Simulation summary

We ran r2SCAN on hafnium indium carbide MAX phase and found that its unit cell volume is 140.7 Å³ and its number of formula units Z is 2.
We ran r2SCAN+D3(BJ) on CN6O in Pnma (remark: doubtful: the pseudopotential, basis or grid may have caused an error) and found that its unit cell volume is 409.5 Å³ and its number of atoms in the cell is 32.